First-principles data

RPBE against the same structure gives hexagonal Li2In (space group P6/mmm, No. 191) (compare: structure) a RPBE energy above the lower-energy polymorph in the attempt's report of 23 meV/atom.